Task: estimate the r²SCAN+rVV10 result for SrCaRh4Sn4 in Cmmm.
Answer: unit-cell volume 437.6 Å³ and number of formula units Z 2

Task: estimate the DFT-PBEsol result for MgCd₂S₃ in P-3m1.
Answer: unit-cell volume 114.1 Å³, number of formula units Z 1 and volume per atom 19.02 Å³

Task: estimate the DFT-r2SCAN result for BaSrNbZrO₆ in Pmmm.
Answer: unit cell volume 140.1 Å³ and number of atoms in the cell 10

Q: What does LAK give for NbTiMo2 in Fm-3m?
A: The conventional cell volume is 271.6 Å³ and the number of formula units Z is 4.